First-principles data

DFT (r2SCAN) gives the Li8Nb7O24Ta (10-10) surface in R3 (terminated by 4 O over Li4Nb4O4, from the bulk band edges) a surface ionization potential of 8.3 eV.

DFT-PBEsol predicts that Zn incorporated on the P sublattice in a sheet of AgP2S6V (1 in 4) (remark: not the ground state; doubtful) has an ionization potential of 5.7 eV.

As measured, ZnS (phase not stated) has a surface ionisation energy of 7.5 eV (photothreshold). r²SCAN+rVV10 predicts that the 8H-zinc monosulfide (11-20) surface has a surface ionization potential of 6.4 eV.

r²SCAN+U gives the CrF4Mn (1 0 0) surface in P21/c (terminated by F over Mn, from the bulk band edges) a surface ionization potential of 4.5 eV.

DFT (r2SCAN) predicts that the CsFO7P2Si (0 0 1) surface in P21 (terminated by O over Cs, from the bulk band edges) has a surface ionization potential of 6.7 eV.

DFT (r2SCAN) gives the NaCl-type potassium hydride (1 1 0) surface (terminated by half a plane of KH over KH, from the bulk band edges) a surface ionization potential of 4.1 eV.

DFT (r2SCAN) predicts that the Ag3F8 (1 1 -1) surface in P21/c (terminated by half a plane of F over F, Ag, half a plane of F and F, from the bulk band edges) has a surface ionization potential of 8.9 eV.

hybrid DFT (HSE06) gives the α-iron tetraphosphide (0 1 0) surface in P21/c (terminated by half a plane of Fe over 2 P, 2 P and Fe, from the bulk band edges) a surface ionization potential of 5.9 eV.

hybrid DFT (HSE06) predicts that the Fe3O14P4Sr (1 0 0) surface in P21/c (terminated by half a plane of FeO2 over O, from the bulk band edges) has a surface ionization potential of 6.7 eV.

r²SCAN+rVV10 predicts that the NaAu(CN3S2)2·3H2O (1 0 0) surface in P-1 (terminated by HO (out of NSHO2) over 2 H (out of N2H2), 2 N (out of N2H2), NSO (out of NSHO2) and N, from the bulk band edges) has a surface ionization potential of 5.7 eV.

DFT (r2SCAN) predicts that the HgPSb (11-20) surface in P3m1 (9.6 Å film) has a surface ionization potential of 4.8 eV.

r²SCAN+rVV10 gives the trifluoramine (1 0 1) surface in Pnma a surface ionization potential of 8.8 eV.

hybrid DFT (HSE06) gives the Ba4Cu2O7 (1 0 0) surface in P21/c (terminated by Ba2O2 over Cu2O3, from the bulk band edges) a surface ionization potential of 3.7 eV.

DFT (r2SCAN) gives the CaF6Pd (01-12) surface in R-3 (terminated by F over 2 F, from the bulk band edges) a surface ionization potential of 9.2 eV.

rVV10 gives a two-dimensional (2D) nanosheet of H2S2Sr (two layers, turned 180°, H over S) an ionization potential of 5.3 eV.

HSEsol gives the AgCl2Cs (0 0 1) surface in P4/nmm (9.7 Å film) a surface ionization potential of 6.0 eV.